DFT results

Compound & Space group & Case & Functional & Remark & Result \\
\hline
trigonal W$_2$MoS$_6$ & P3m1, trigonal & electrons in the conduction band & r2SCAN + spin-orbit coupling & The undoped crystal's own electrons and holes change the coefficient by 10 μV/K or more up to 10¹⁸ per cm³ at 900 K, and the second set's often at heavier doping and lower temperature too. Those values hang on the gap, and on giving electrons and holes the same relaxation time. r2SCAN usually makes a gap too narrow. HSE06 gives these bands a gap of 1.35 eV & Seebeck coefficient at 300 K (doping 1e+18 per cm³) -515 μV/K; Seebeck coefficient at 300 K (doping 1e+19 per cm³) -318 μV/K; Seebeck coefficient at 300 K (doping 1e+20 per cm³) -135 μV/K; Seebeck coefficient at 300 K (doping 1e+21 per cm³) -62 μV/K \\
Gd2S3-type Sc$_2$O$_3$ & - & hole-type charge carriers & r2SCAN + spin-orbit coupling & - & Seebeck coefficient at 300 K (doping 1e+18 per cm³) 690 μV/K; Seebeck coefficient at 300 K (doping 1e+19 per cm³) 492 μV/K; Seebeck coefficient at 300 K (doping 1e+20 per cm³) 298 μV/K; Seebeck coefficient at 300 K (doping 1e+21 per cm³) 112 μV/K \\
triclinic RbSbS$_2$ & P$\bar{1}$, triclinic & electrons in the conduction band & r2SCAN + spin-orbit coupling & - & Seebeck coefficient at 300 K (doping 1e+18 per cm³) -617 μV/K; Seebeck coefficient at 300 K (doping 1e+19 per cm³) -419 μV/K; Seebeck coefficient at 300 K (doping 1e+20 per cm³) -225 μV/K; Seebeck coefficient at 300 K (doping 1e+21 per cm³) -66 μV/K \\
NaI & Fm-3m & holes & HSE06 + spin-orbit coupling & - & Seebeck coefficient at 300 K (doping 1e+18 per cm³) 603 μV/K; Seebeck coefficient at 300 K (doping 1e+19 per cm³) 406 μV/K; Seebeck coefficient at 300 K (doping 1e+20 per cm³) 215 μV/K; Seebeck coefficient at 300 K (doping 1e+21 per cm³) 73 μV/K \\
orthorhombic C$_4$H$_{14}$F$_5$InN$_2$ & Ibam, orthorhombic & electrons in the conduction band & HSE06 + spin-orbit coupling & - & Seebeck coefficient at 300 K (doping 1e+18 per cm³) -547 μV/K; Seebeck coefficient at 300 K (doping 1e+19 per cm³) -350 μV/K; Seebeck coefficient at 300 K (doping 1e+20 per cm³) -166 μV/K; Seebeck coefficient at 300 K (doping 1e+21 per cm³) -43 μV/K \\
tetragonal Ba$_4$Ti$_3$O$_{10}$ & I4/mmm, tetragonal & electrons in the conduction band & r2SCAN + spin-orbit coupling & - & Seebeck coefficient at 300 K (doping 1e+18 per cm³) -536 μV/K; Seebeck coefficient at 300 K (doping 1e+19 per cm³) -338 μV/K; Seebeck coefficient at 300 K (doping 1e+20 per cm³) -143 μV/K; Seebeck coefficient at 300 K (doping 1e+21 per cm³) -27 μV/K \\
orthorhombic Mg$_2$C$_3$ & Pnnm, orthorhombic & hole-type charge carriers & r2SCAN + spin-orbit coupling & - & Seebeck coefficient at 300 K (doping 1e+18 per cm³) 614 μV/K; Seebeck coefficient at 300 K (doping 1e+19 per cm³) 416 μV/K; Seebeck coefficient at 300 K (doping 1e+20 per cm³) 222 μV/K; Seebeck coefficient at 300 K (doping 1e+21 per cm³) 70 μV/K \\
monoclinic HgCdSe$_2$ & Cm, monoclinic & hole-type charge carriers & HSE06 + spin-orbit coupling & - & Seebeck coefficient at 300 K (doping 1e+18 per cm³) 485 μV/K; Seebeck coefficient at 300 K (doping 1e+19 per cm³) 291 μV/K; Seebeck coefficient at 300 K (doping 1e+20 per cm³) 122 μV/K; Seebeck coefficient at 300 K (doping 1e+21 per cm³) 43 μV/K \\
Bi2O2S & P-3m1 & electrons & r2SCAN + spin-orbit coupling & - & Seebeck coefficient at 300 K (doping 1e+18 per cm³) -435 μV/K; Seebeck coefficient at 300 K (doping 1e+19 per cm³) -250 μV/K; Seebeck coefficient at 300 K (doping 1e+20 per cm³) -152 μV/K; Seebeck coefficient at 300 K (doping 1e+21 per cm³) -71 μV/K \\
triclinic Ge$_5$Si$_{11}$ & P1, triclinic & hole-type charge carriers & r2SCAN + spin-orbit coupling & The undoped crystal's own electrons and holes change the coefficient by 10 μV/K or more up to 10¹⁹ per cm³ at 900 K, and the second set's often at heavier doping and lower temperature too. Those values hang on the gap, and on giving electrons and holes the same relaxation time. r2SCAN usually makes a gap too narrow. HSE06 gives these bands a gap of 1.03 eV & Seebeck coefficient at 300 K (doping 1e+18 per cm³) 454 μV/K; Seebeck coefficient at 300 K (doping 1e+19 per cm³) 269 μV/K; Seebeck coefficient at 300 K (doping 1e+20 per cm³) 127 μV/K; Seebeck coefficient at 300 K (doping 1e+21 per cm³) 28 μV/K \\
orthorhombic AuAsSe & Pca2$_1$, orthorhombic & electrons in the conduction band & r2SCAN + spin-orbit coupling & The undoped crystal's own electrons and holes change the coefficient by 10 μV/K or more up to 10¹⁸ per cm³ at 600 K and up to 10¹⁹ at 900 K, and the second set's often at heavier doping and lower temperature too. Those values hang on the gap, and on giving electrons and holes the same relaxation time. r2SCAN usually makes a gap too narrow. HSE06 gives these bands a gap of 0.71 eV & Seebeck coefficient at 300 K (doping 1e+18 per cm³) -422 μV/K; Seebeck coefficient at 300 K (doping 1e+19 per cm³) -230 μV/K; Seebeck coefficient at 300 K (doping 1e+20 per cm³) -78 μV/K; Seebeck coefficient at 300 K (doping 1e+21 per cm³) -29 μV/K \\
2H-CaGe$_2$ & - & hole-type charge carriers & r2SCAN + spin-orbit coupling & The undoped crystal's own electrons and holes change the coefficient by 10 μV/K or more up to 10²⁰ per cm³ at 300 K, up to 10²⁰ at 600 K and up to 10²⁰ at 900 K, and the second set's often at heavier doping and lower temperature too. Those values, of which some even have their sign reversed, hang on the overlap, and on giving electrons and holes the same relaxation time. r2SCAN can close a real gap. HSE06 gives these bands no gap & Seebeck coefficient at 300 K (doping 1e+18 per cm³) -42 μV/K; Seebeck coefficient at 300 K (doping 1e+19 per cm³) -42 μV/K; Seebeck coefficient at 300 K (doping 1e+20 per cm³) -37 μV/K \\
monoclinic LiGaAs$_2$O$_7$ & C2, monoclinic & hole-type charge carriers & r2SCAN + spin-orbit coupling & - & Seebeck coefficient at 300 K (doping 1e+18 per cm³) 705 μV/K; Seebeck coefficient at 300 K (doping 1e+19 per cm³) 507 μV/K; Seebeck coefficient at 300 K (doping 1e+20 per cm³) 311 μV/K; Seebeck coefficient at 300 K (doping 1e+21 per cm³) 139 μV/K \\
ramsdellite TiO$_2$ & - & electrons in the conduction band & HSE06 + spin-orbit coupling & - & Seebeck coefficient at 300 K (doping 1e+18 per cm³) -693 μV/K; Seebeck coefficient at 300 K (doping 1e+19 per cm³) -495 μV/K; Seebeck coefficient at 300 K (doping 1e+20 per cm³) -298 μV/K; Seebeck coefficient at 300 K (doping 1e+21 per cm³) -117 μV/K \\
Mg4P6ON12 & I-43m & holes & r2SCAN + spin-orbit coupling & - & Seebeck coefficient at 300 K (doping 1e+18 per cm³) 787 μV/K; Seebeck coefficient at 300 K (doping 1e+19 per cm³) 589 μV/K; Seebeck coefficient at 300 K (doping 1e+20 per cm³) 391 μV/K; Seebeck coefficient at 300 K (doping 1e+21 per cm³) 196 μV/K \\
orthorhombic Cd$_3$Zn$_2$TeSe$_4$ & Imm2, orthorhombic & hole-type charge carriers & r2SCAN + spin-orbit coupling & The undoped crystal's own electrons and holes change the coefficient by 10 μV/K or more up to 10¹⁸ per cm³ at 900 K, and the second set's often at heavier doping and lower temperature too. Those values hang on the gap, and on giving electrons and holes the same relaxation time. r2SCAN usually makes a gap too narrow. HSE06 gives these bands a gap of 1.21 eV & Seebeck coefficient at 300 K (doping 1e+18 per cm³) 505 μV/K; Seebeck coefficient at 300 K (doping 1e+19 per cm³) 308 μV/K; Seebeck coefficient at 300 K (doping 1e+20 per cm³) 119 μV/K; Seebeck coefficient at 300 K (doping 1e+21 per cm³) 17 μV/K \\